Calculated properties

[r2SCAN] Ca2Pd2Ga (Immm): shear modulus = 29.4 GPa, Young's modulus = 77.2 GPa, Poisson ratio = 0.31, density = 5.60 g/cm³, hydrostatic bulk modulus = 65.6 GPa, universal anisotropy index = 0.61